DFT results

Sn3Ni12As (P4/mmm, no. 123) was studied in r2SCAN meta-GGA, where its energy above hull equals 22 meV/atom, its cohesive energy equals 4.41 eV/atom, its states at Fermi level equals 0.35 per eV per atom, its unenhanced Sommerfeld coefficient equals 13.0 mJ/(mol K²), its density equals 9.66 g/cm³ and its formation energy with spin-orbit coupling equals -0.129 eV/atom.
Zr4N5 (C2/m, no. 12) was studied in r2SCAN meta-GGA, where its energy above hull equals 0.0 meV/atom, its cohesive energy equals 7.03 eV/atom, its states at Fermi level equals 0.22 per eV per atom, its unenhanced Sommerfeld coefficient equals 4.68 mJ/(mol K²) and its density equals 6.07 g/cm³.
FeMn (P-6m2, no. 187) (P-6m2 site ordering, fraction of unlike pairs = 56%) was studied in PBEsol+DMFT, where its electronic heat capacity coefficient γ equals 9.052 mJ/(mol K²).
Within PBEsol+DMFT, SnNiCaGe2 (I4mm, no. 107) is found to have an electronic heat capacity coefficient γ of 4.825 mJ/(mol K²).